Formula, Symmetry, Case, Functional, Remark, Result
monoclinic antimonyl chloride, "P21/m, No. 11", -, HSE06, -, calculated least direct gap 3.13 eV
orthorhombic TbHgPb, "Cmmm, No. 65", -, r2SCAN, 4f moments left out, magnetic moment 0.00 μB per atom
KMnO2, Pmmn, -, r2SCAN+U, -, magnetic moment 0.00 μB per atom
tetragonal CaPd2As2, "I4/mmm, No. 139", -, r2SCAN+rVV10, -, density 7.16 g/cm³; energy above competing phases 14 meV/atom; cohesive energy 4.25 eV/atom; states at Fermi level 0.35 per eV per atom
rock-salt HfN, Fm-3m, +3% biaxial strain in the (001) plane, PBEsol, without LO-TO splitting, highest zone-center phonon 527 cm⁻¹
Zr2NH2, P-3m1, -, PBEsol, -, phonon-limited resistivity at 300 K along the best direction 13.06 μΩ cm; ratio of the highest to the lowest resistivity by direction 1.25; phonon-limited resistivity at 77 K by Ziman's formula 1.39 μΩ cm; rise of the phonon-limited resistivity with temperature at 300 K 0.44 % per K; Drude lifetime of the electrons at 300 K 8.1 fs; plasma energy in PBEsol 6.34 eV
orthorhombic K3PdAs, "Cmcm, No. 63", -, r2SCAN+rVV10, -, largest atomic moment 0.03 μB; magnetisation 0.03 T; size of the spin polarisation at Fermi level 17 %
monoclinic KSmPdO3, "C2/m, No. 12", -, PBE, -, density 6.01 g/cm³; energy above competing phases 23 meV/atom
TaNI, Pmmn, -, "r2SCAN+rVV10, from the optical spectrum", -, plasma energy of the free electrons 3.47 eV
tetragonal ZnInGaS4, "I-4, No. 82", "temperature: 300, doping: 19", r2SCAN, -, conductivity mass with 10¹⁹ electrons per cm³ at 300 K 0.26 mₑ; complexity factor with 10¹⁹ electrons per cm³ at 300 K 0.9; peak power factor with electrons at 300 K for 10 fs along the best axis 2.1 μW/(cm K²); conductivity mass with 10¹⁹ holes per cm³ at 300 K 1.29 mₑ; complexity factor with 10¹⁹ holes per cm³ at 300 K 6.1; peak power factor with holes at 300 K for 10 fs along the best axis 32.1 μW/(cm K²)
Na3TiCl6, P21/c, -, r2SCAN+U, -, density 2.38 g/cm³; energy above competing phases 1 meV/atom
orthorhombic NaTcO(PO4), "Pna21, No. 33", -, r2SCAN, -, volume 13.4 Å³ per atom
orthorhombic NaLi2VO4, "Pmn21, No. 31", -, r2SCAN+rVV10, -, volume 11.4 Å³ per atom
CuVMoO6, Cm, -, r2SCAN+rVV10, -, volume 11.2 Å³ per atom
ScH2, Fm-3m, on the lattice of TiH2, r2SCAN, -, density of states within about 0.2 eV of the Fermi level 0.180 states/eV per atom; mean Fermi velocity 6.838 10⁵ m/s
β-gallium(III) selenide, "Cc, No. 9", -, rev-vdW-DF2, -, density 4.98 g/cm³; energy above competing phases -21 meV/atom